Calculated properties

With a switching path (energies and Berry phases in r2SCAN+D4), we obtain for AlO(OH) [R3m] a theoretical polarization switching field of 7.6 MV/cm.